crystal & space group & functional & result \\
\hline
La6SbSe5 & C2/m & r2SCAN+rVV10 & average QTAIM atomic volume of La 23.7 Å3; average QTAIM atomic volume of Sb 41.5 Å3; average QTAIM atomic volume of Se 33.3 Å3 \\
Na2Ca3Ta2O9 & R32 & r²SCAN & average QTAIM atomic volume of Na 9.8 Å3; average QTAIM atomic volume of Ca 12.1 Å3; average QTAIM atomic volume of Ta 10.1 Å3; average QTAIM atomic volume of O 16.5 Å3 \\
Cu2ZnInSe4 & I-42m & r²SCAN & average QTAIM atomic volume of Cu 15.0 Å3; average QTAIM atomic volume of Zn 14.8 Å3; average QTAIM atomic volume of In 20.7 Å3; average QTAIM atomic volume of Se 29.5 Å3 \\
Sc4MgRu3 & P4/mmm & r²SCAN & average QTAIM atomic volume of Sc 11.4 Å3; average QTAIM atomic volume of Mg 22.8 Å3; average QTAIM atomic volume of Ru 25.8 Å3 \\